Calculated properties

We ran SevenNet-0+D3(BJ) (machine-learned potential) on the Ta_Zr defect (site 2 of 2) in ZrSnS₃Se (P3m1, No. 156) (1 out of 6) and found that its substitution energy is 1.6 eV.
When SrZrSe3 (Pnma) is calculated with DFT (r2SCAN), the elastic shear modulus is 33 GPa and the Young's modulus of elasticity is 84 GPa.
We ran r2SCAN+rVV10 on a nanosheet of Zr₂Pt₃Se₁₀ (C2/m, No. 12) (number of layers: 1) and found that its formation energy per atom is -0.8 eV/atom.
We ran DFT (r2SCAN) on Hf₄IrAu (P4/mmm, No. 123) and found that its stiffness matrix element C11 is 227 GPa, its stiffness matrix element C12 is 125 GPa, its stiffness matrix element C13 is 130 GPa, its stiffness matrix element C33 is 194 GPa, its stiffness matrix element C44 is 90.2 GPa and its stiffness matrix element C66 is 66.0 GPa.
We ran DFT (r2SCAN) on Y₂Co₃Si₅ (Ibam, No. 72) and found that its volume dependence of the magnetic moment, ∂ln m/∂ln V is 3.52 and its bulk modulus −V(∂P/∂V) is 147 GPa.
We ran r2SCAN+rVV10 on a film of Nb (110) on Al-terminated LiAlO₂ (101) (γ-LiAlO2 structure) (remark: this method failed a lab check: a work of adhesion's change between two substrates) and found that its work of interfacial separation per unit area is 2.09 J/m², its work of adhesion (capped at twice the metal surface energy) is 2.09 J/m² and its equilibrium wetting angle θeq is 99 degrees.
We ran DFT-PBEsol on CuSiPS (R3m, No. 160) and found that its average volume per atom is 17 A^3/atom.
When Sc4Mg3 (I4/mmm) is calculated with DFT (r2SCAN), the mean Bader charge on magnesium atoms is -0.47 e.
We ran r2SCAN+U on MgMo2O5 (Cmcm) (at 300 K) and found that its wavenumber below which modes carry 50% of the heat in a polycrystal with 100 nm grains is 96 cm-1 and its wavenumber below which modes carry 90% of the heat in a polycrystal with 100 nm grains is 437 cm-1.
We ran DFT (r2SCAN) on barium tetratitanate (Pmmn, No. 59) (300 K) and found that its phonon thermal conductivity along the a axis is 3.5 W/(m K), its κL along b is 1.7 W/(m K) and its lattice thermal conductivity κl in the c direction is 2.0 W/(m K). Measurements on it find a thermal conductivity of 0.02 W/(cm K), or 2 W/(m K) (ceramic, 298 K).
When Ga₂GeSbAs (Imm2, No. 44) is calculated with hybrid DFT (HSE06), the theoretical energy gap is 0.7 eV.
When SrPb2Br6 (C2/m) is calculated with r2SCAN+rVV10, the average volume of strontium atoms by Bader partitioning is 19.7 Å3, the average volume of lead atoms by Bader partitioning is 25.2 Å3 and the average volume of bromine atoms by Bader partitioning is 39.1 Å3.
When FeCu5 (C2/m) is calculated with DFT (r2SCAN), the electronic DOS at the Fermi energy is 0.48 per eV per atom.
We ran r2SCAN+U+rVV10 on CuFeI₂Br₂ (P1, No. 1) and found that its conduction-band density-of-states effective mass is 6.5 m0, its effective DOS Nc (T = 300 K) is 4.2e+20 cm^-3, its spacing of the two lowest conduction bands in the spin channel of the CBM is 0.10 eV, its mh is 4.4 m0, its hole DOS mass mdh is 4.6 m0 and its Nv at 300 K is 2.5e+20 cm^-3.
We ran r2SCAN+rVV10 on melt-quenched amorphous C:H (42 at.% H, ρ = 1.821 g/cm³) (remark: a learned potential made the glass) and found that its Young's modulus of elasticity is 124.077 GPa, its average atomic coordination is 3.382, its bond length (mean) is 1.464 Å, its E_form is 0.126 eV/atom and its pressure (p) is 6.329 GPa.
We ran r2SCAN+rVV10 on niobium triselenide (P2₁/m, No. 11) and found that its stiffness matrix element C11 is 183 GPa, its stiffness matrix element C12 is 25.9 GPa, its stiffness matrix element C13 is 17.1 GPa, its stiffness matrix element C22 is 170 GPa, its stiffness matrix element C23 is 21.0 GPa and its stiffness matrix element C33 is 64.5 GPa.